1. Co3Si [Cmmm], (021) surface: r²SCAN surface energy γ 2.48 J/m2
2. (105̄)-oriented monoclinic Nb₅LiK₄O₁₅ surface [Pm]: r²SCAN (remark: may be polar) surface energy γ 0.65 J/m2
3. (100)-oriented cubic Sn₁₂Pd₄Ba surface [Im3̄]: r²SCAN surface energy γ 0.74 J/m2
4. Cu2SiS3 [Cmc21], (110) surface: r²SCAN surface energy γ 0.28 J/m2
5. TiMo6 [Fmmm], (100) surface, 7.8 Å film: PET-OMat-S (machine-learned potential) surface energy γ 2.99 J/m2
6. (101̄0)-oriented hexagonal SnNi₂Zr surface [P6₃/mmc], 11.0 Å thick film: r²SCAN surface energy γ 2.24 J/m2
7. (100)-oriented tetragonal La₂Mg₅Ca surface [I4/mmm], 5.0 Å thick film: PBEsol (remark: doubtful: the cells may differ in a second way, such as a distortion that only some of them made, so their differences needn't come from the stated change) surface energy γ 0.72 J/m2
8. (001)-oriented monoclinic IrPTe surface [P2₁/c], 9.1 Å thick film: r²SCAN surface energy γ 1.05 J/m2
9. (100)-oriented tetragonal In₃LiAs₂S₂ surface [P4̄m2]: r²SCAN+rVV10 (remark: may be polar) surface energy γ 0.74 J/m2
10. (111̄)-oriented monoclinic Al₂In₂ZnHg₃Cs₄Te₁₂ surface [C2/c]: r²SCAN (remark: perhaps lowered by a distortion) surface energy γ 0.25 J/m2
11. (021)-oriented orthorhombic Cu₂Ni₂FeGd surface [Cmmm]: r²SCAN surface energy γ 1.83 J/m2
12. (101̄0)-oriented hexagonal Cd₂Tm surface [P6/mmm], outermost layer Cd, subsurface Tm: r²SCAN surface energy γ 1.26 J/m2
13. (213)-oriented tetragonal OsRb₂O₅ surface [I4mm]: r²SCAN surface energy γ 0.14 J/m2
14. (100)-oriented β-Ir₂PrSi₂ surface: r²SCAN surface energy γ 1.71 J/m2
15. (111̄)-oriented triclinic Ga₈Cu₇TlO₁₆ surface [P1]: r²SCAN surface energy γ 0.77 J/m2
16. (100)-oriented cubic Zn₅I₂O₁₂ surface [Pn3̄]: r²SCAN surface energy γ 0.95 J/m2
17. (100)-oriented cubic Pb₃P₂S₈ surface [P2₁3], outermost layer S (out of 3 S), subsurface S, Pb, 2 S (out of 3 S) and P: r²SCAN+rVV10 surface energy γ 0.34 J/m2
18. (110)-oriented A15 IrMo₃ surface, outermost layer a half-occupied layer of Mo, subsurface Mo and Ir: r²SCAN surface energy γ 3.05 J/m2
19. InGaVF6 [P312], (0001) surface, ending in half a plane of In over 3 F: r²SCAN+U surface energy γ 0.11 J/m2
20. (101)-oriented tetragonal Ni₂HoGe₂ surface [I4/mmm], outermost layer a half-occupied layer of Ho, subsurface Ni: r²SCAN surface energy γ 1.60 J/m2
21. Th2In [I4/mcm], (001) surface: r²SCAN+rVV10 surface energy γ 1.40 J/m2
22. SrPbS2 [R-3m], (0001) surface: r²SCAN surface energy γ 0.37 J/m2
23. RbEr2Cu3S5 [Cmcm], (010) surface, ending in RbS2 over 2 Cu: r²SCAN surface energy γ 0.50 J/m2
24. (101̄1)-oriented trigonal Al₂SrGe₂O₈ surface [P3̄], 11.9 Å thick film: r²SCAN+D3(BJ)-ATM surface energy γ 1.29 J/m2
25. (130)-oriented orthorhombic ScCuBaSe₃ surface [Cmcm]: r²SCAN surface energy γ 0.40 J/m2
26. La3Pd4Al7 [C2/m], (20-1) surface: r²SCAN+rVV10 surface energy γ 1.39 J/m2
27. (150)-oriented orthorhombic PtCuAsS₂ surface [Cmc2₁]: r²SCAN surface energy γ 0.74 J/m2
28. Zr4SbN3 [P63/mmc], (0001) surface: r²SCAN surface energy γ 0.91 J/m2
29. (101)-oriented tetragonal scheelite VBiO₄ surface: r²SCAN+rVV10 surface energy γ 0.64 J/m2
30. (112̄2)-oriented 6H-perovskite Ru₂CeBa₃O₉ surface: r²SCAN (remark: perhaps lowered by a distortion) surface energy γ 1.14 J/m2
31. (111)-oriented triclinic Re₂V₁₃ surface [P1̄]: r²SCAN surface energy γ 2.95 J/m2
32. (111)-oriented orthorhombic Sn₄AlCsGe surface [Fdd2]: r²SCAN surface energy γ 0.47 J/m2